Computed values

According to r2SCAN, Mn2 Sn5 Yb4 in C2/m has a distance to the convex hull of 0.0 meV per atom, a cohesive energy per atom of 3.39 eV/atom, a density of states at the Fermi level of 0.72 per eV per atom, a γ_band of 18.8 mJ/(mol K²), a crystal density of 8.33 g/cm³ and a DFT+SOC formation energy of -0.590 eV/atom.

At the r²SCAN+rVV10 level, Br6 Cu2 K2 Na1 in C2/m shows a distance to the convex hull of 64 meV per atom, a cohesive energy per atom of 3.00 eV/atom, a density of states at the Fermi level of 0.38 per eV per atom, a γ_band of 9.9 mJ/(mol K²) and a crystal density of 3.54 g/cm³.

According to r2SCAN, Ge2 Ho1 Rh2 in I4/mmm has a distance to the convex hull of 0.0 meV per atom, a density of states at the Fermi level of 0.47 per eV per atom, a γ_band of 5.60 mJ/(mol K²) and a crystal density of 9.95 g/cm³.

According to r2SCAN, Au1 Ce1 H1 Si1 in P-3m1 has a distance to the convex hull of 0.0 meV per atom, a cohesive energy per atom of 4.33 eV/atom, a density of states at the Fermi level of 0.30 per eV per atom, a γ_band of 2.80 mJ/(mol K²), a crystal density of 8.98 g/cm³ and a DFT+SOC formation energy of -0.754 eV/atom.